Simulation summary

r²SCAN predicts that Ba2BiIrO6 (Fm-3m) (remark: In frozen waves, with the same functional and other k-points, the mode nearest to the one at 146i cm⁻¹ lies at 93i, so that frequency is doubtful; In frozen waves, with the same functional and other k-points, the mode nearest to the one at 311 cm⁻¹ lies at 283, so that frequency is doubtful) has a bulk modulus of 142 GPa.

r²SCAN predicts that W2B (I4/mcm) has a bulk modulus of 347 GPa.

r²SCAN predicts that Y3TaO7 (Cmcm) has a bulk modulus of 172 GPa.